DFT results

δ-TiH2, -1% uniaxial strain along [110] by DFT-PBEsol → lowest zone-center optical phonon frequency (negative if imaginary) 1136 cm-1
SrZn2InGa (I4mm) by PET-MAD-S 1.6 (machine-learned potential) → lowest zone-center optical phonon frequency (negative if imaginary) 39.21 cm-1
GaAl3N3P (Amm2) by DFT (LDA) → lowest zone-center optical phonon frequency (negative if imaginary) 95.94 cm-1
SnSi3 (P-4m2) by GFN1-xTB (tight binding) → lowest zone-center optical phonon frequency (negative if imaginary) 73.68 cm-1
VN2F4 (P-1) by HSE06+D3(BJ) → lowest zone-center optical phonon frequency (negative if imaginary) 27.01 cm-1
CaHfN2 (P4/nmm) by optB88-vdW → lowest zone-center optical phonon frequency (negative if imaginary) 44.48 cm-1
MoP (P-6m2) by DFT-HSE06 → lowest zone-center optical phonon frequency (negative if imaginary) 421.4 cm-1
MnMo3Ga4 (P4/mmm) by DFT-PBEsol (remark: not the ground state) → lowest zone-center optical phonon frequency (negative if imaginary) 77.69 cm-1
CoPdNi2 (P4/mmm) by DFT-HSE06 (remark: doubtful: it relaxed to a cell whose proportions differ from the given one's by over 8%) → lowest zone-center optical phonon frequency (negative if imaginary) 141.6 cm-1
kesterite Cu2ZnSnSe4 (I-4), -2% biaxial strain in the (001) plane by DFT-PBEsol → lowest zone-center optical phonon frequency (negative if imaginary) 58.44 cm-1, lattice thermal conductivity (κxx + κyy + κzz)/3 at 300 K 7.637 W/(m K), κph(300 K) perpendicular to the c axis 7.544 W/(m K), lattice contribution to the c-axis thermal conductivity at 300 K 7.823 W/(m K), direction-averaged lattice contribution to the thermal conductivity at 300 K with every element isotopically pure 7.766 W/(m K); vs expt.: unstrained Cu2ZnSnSe4 (I-4): thermal conductivity 3.2 W/(m K)
ScTaAg8 (P4/m) by MACE-MPA-0 (machine-learned potential) → lowest zone-center optical phonon frequency (negative if imaginary) 83.20 cm-1
HfPtSi (Imm2) by DFT-PBEsol → lowest zone-center optical phonon frequency (negative if imaginary) 90.66 cm-1
CoAsS (Pmn21), +3.6% shear strain between [010] and [001] by DFT (LDA) → lowest zone-center optical phonon frequency (negative if imaginary) 161.5 cm-1
WRuCoPt (Pmmm), on the lattice of WRuCoNi by DFT-r2SCAN → lowest zone-center optical phonon frequency (negative if imaginary) 103.6 cm-1
HfTeS4 (C2/m) by HSE06+D3 → lowest zone-center optical phonon frequency (negative if imaginary) -55.15 cm-1
In2Ga2PAs3 (P3m1), at 2 GPa by DFT-PBEsol → lowest zone-center optical phonon frequency (negative if imaginary) 36.13 cm-1
NiSi2 (Fm-3m) by DFT-r2SCAN → lowest zone-center optical phonon frequency (negative if imaginary) 318.1 cm-1
γ-TiCu (P4/nmm), -3% biaxial strain in the (110) plane by EAM (force field) → lowest zone-center optical phonon frequency (negative if imaginary) 158.0 cm-1
In4AlP3Sb2 (Imm2), at 2 GPa by DFT-PBEsol → lowest zone-center optical phonon frequency (negative if imaginary) 25.50 cm-1
Ga5PAs3Sb (R3m) by PET-OMat-S+D3(BJ) (machine-learned potential) → lowest zone-center optical phonon frequency (negative if imaginary) 36.80 cm-1
IrCo4Ni3 (C2/m) by SevenNet-l3i5 (machine-learned potential) → lowest zone-center optical phonon frequency (negative if imaginary) 77.92 cm-1
ordered SrTe0.25Se0.75 (R-3m) by DFT-r2SCAN → lowest zone-center optical phonon frequency (negative if imaginary) 56.81 cm-1, mean high-frequency relative permittivity 4.889, mean long-wavelength refractive index 2.211, linear birefringence (e-ray index minus o-ray index) -0.007
V4NiPd (Cmmm) by SevenNet-l3i5 (machine-learned potential) → lowest zone-center optical phonon frequency (negative if imaginary) 46.57 cm-1
SrAl2S4 (Cccm) by DFT-PBEsol → lowest zone-center optical phonon frequency (negative if imaginary) 58.67 cm-1, lattice thermal conductivity (κxx + κyy + κzz)/3 at 300 K 3.873 W/(m K), direction-averaged lattice contribution to the thermal conductivity at 300 K with every element isotopically pure 3.897 W/(m K)
ordered Sc0.8Al0.2N (Immm) by PET-OMAD-S (machine-learned potential) → lowest zone-center optical phonon frequency (negative if imaginary) 103.4 cm-1
AlLaZnIn2 (I4mm) by SevenNet-0 (machine-learned potential) → lowest zone-center optical phonon frequency (negative if imaginary) 32.09 cm-1
Al2PAs (Pmc21), +1% uniaxial strain along [100] by DFT-PBEsol → lowest zone-center optical phonon frequency (negative if imaginary) 71.03 cm-1, lattice thermal conductivity (κxx + κyy + κzz)/3 at 300 K 37.39 W/(m K), direction-averaged lattice contribution to the thermal conductivity at 300 K with every element isotopically pure 37.39 W/(m K)
TiW4 (R-3m) by DFT-PBEsol → lowest zone-center optical phonon frequency (negative if imaginary) 158.3 cm-1
BaTiMnSb2O (Pmmm) by DFT-r2SCAN → lowest zone-center optical phonon frequency (negative if imaginary) 74.03 cm-1
Sn2Sc2Se5 (P-3m1) by rVV10 → lowest zone-center optical phonon frequency (negative if imaginary) 35.99 cm-1
Zr2CuAs4 (P-4m2) by DFT-HSE06 → lowest zone-center optical phonon frequency (negative if imaginary) 80.36 cm-1
BaLaNi2As2 (P-3m1) by DFT-r2SCAN → lowest zone-center optical phonon frequency (negative if imaginary) 71.97 cm-1